YPdAl5 (P4/mmm), substitutional Ag on the Pd site (Ag_Pd), 1 of 4 replaced by HSE06 → substitution energy E_sub 2.79 eV
MgCoO(PO4) (P-1) by r2SCAN+U → elastic stiffness C24 -12.3 GPa, elastic stiffness C25 6.5 GPa, elastic stiffness C26 -6.4 GPa, elastic stiffness C34 -24.1 GPa, elastic stiffness C35 -25.4 GPa, elastic stiffness C36 -14.2 GPa
K2CdZnCl6 (R-3) by r2SCAN+rVV10 → E_form -1.77 eV atom⁻¹
CsLa2ThSb2Te2 (R-3m) by r2SCAN+rVV10 → volume per atom 37.6 Å^3/atom
ScCo2B2 (I4/mmm) by r2SCAN → number of electrons in occupied 3d states per Sc atom 1.8, normalized first moment of the occupied Sc 3d projected density of states about EF -2.86 eV, number of electrons in occupied 3d states per Co atom 7.8, normalized first moment of the occupied Co 3d projected density of states about EF -2.19 eV, number of electrons in occupied 2p states per B atom 2.7, normalized first moment of the occupied B 2p projected density of states about EF -3.63 eV
ZrW2CrN2 (P4mm) by PBEsol → average DOS within approximately ±0.2 eV of the Fermi level 0.363 states/eV per atom
CaMg3GeN4 (Cm) by HSE06 → calculated direct band gap 2.34 eV, calculated band gap including spin-orbit coupling 2.32 eV
C8H12FeKN8 (C2/c) by r2SCAN+rVV10 shifted to the HSE06 gap → refractive index for 589 nm light polarised at an angle of 49° to the a-axis 1.63, principal index of refraction at λ = 589 nm with vibration direction 31° from c 1.65, nb(589 nm) 1.65